| crystal | space group | theory | spectral width of the hyperbolic regime [eV] | average imaginary part of the interband relative permittivity (800–2500 nm) |
|---|---|---|---|---|
| InGa12Al6 | R-3m, no. 166 | r²SCAN | 0.00 | 134 |
| Mg2InSn2 | Cmmm | r²SCAN | 0.24 | 27 |
| PdPt6Sb2 | Immm, no. 71 | r²SCAN | 0.00 | 41 |
| NbMnAu2 | P4/mmm | r²SCAN | 0.00 | 42 |
| Sr2LaPd2 | P4/mbm, no. 127 | r²SCAN | 0.00 | 29 |
| Pd8Ge2S | C2/m, no. 12 | r²SCAN | 0.00 | 30 |
| BaMg5In2 | Immm | r²SCAN | 0.00 | 27 |
| NiPd4 | I4/mmm | r²SCAN | 0.00 | 49 |
| MgMnGa2 | P4/mmm, no. 123 | r²SCAN | 0.00 | 43 |
| Sr2ScO4 | I4/mmm | r²SCAN | 0.35 | 4.9 |
| CaIn3 | I4/mmm, no. 139 | r²SCAN | 0.00 | 45 |
| LaMg8Pd4 | I4/mmm, no. 139 | r²SCAN | 0.00 | 56 |
| TaNbVRh | P4mm, no. 99 | r²SCAN | 0.00 | 58 |
| Y3Ni2Ge7 | Cmmm, no. 65 | r²SCAN | 0.00 | 45 |
| FeNi2Zn | I4/mmm, no. 139 | r²SCAN | 0.00 | 23 |
| MgAg2In2 | Pmmn | r²SCAN | 0.00 | 26 |
| La5PdAu2 | Pbam, no. 55 | r²SCAN | 0.00 | 49 |
| Pt5InSn | P4/mmm | r²SCAN | 0.00 | 40 |
| Ti4GaC2Bi | P-6m2 | r²SCAN | 0.00 | 37 |
| CaNiIn | Pnma, no. 62 | r²SCAN | 0.00 | 36 |
| Ca2Ag3Sn | Fmmm, no. 69 | r²SCAN | 0.00 | 36 |
| ZrNb3 | Cmcm | r²SCAN | 0.00 | 59 |
| AuRhTe4 | C2/m | r²SCAN+rVV10 | 0.00 | 44 |
| CaAl3 | P63/mmc, no. 194 | r²SCAN | 0.00 | 62 |